{"formula": "ZnTiSiO5", "sg": "Cc", "xc": "r2SCAN+SOC", "r2SCAN gap with the coupling [eV]": 3.46}